DFT results

trigonal calcium bismuth oxide (CaBi2O6) [P-31m, no. 162] was studied in HSE06, where its total spin moment equals 0.00 μB per formula unit.

Li2PtS3 [C2/m] was studied in r2SCANh, where its total spin moment equals 0.00 μB per formula unit.

Within r2SCAN+rVV10, monoclinic sodium calcium uranium selenide (Na2CaUSe4) [P2/m, no. 10] is found to have a total spin moment of 0.00 μB per formula unit.

Within r2SCAN, CsTi3O6 [Cmcm] (remark: the magnetic order is undecided) is found to have a total spin moment of 1.0 μB per formula unit.

Within r2SCAN, Li4La3Pt4 [Immm] is found to have a total spin moment of 0.00 μB per formula unit.

Pr2Zr2O5S2 [I4/mmm] was studied in PBEsol (remark: another spin order may be lower), where its total spin moment equals 4.00 μB per formula unit.

Cr4Cu3O8 [P-1] was studied in PBE+U (remark: another spin order may be lower), where its total spin moment equals 5.19 μB per formula unit.

Within r2SCAN, tetragonal CrFe2Ru intermetallic [P4mm, no. 99] (remark: not the ground state) is found to have a total spin moment of 5.74 μB per formula unit.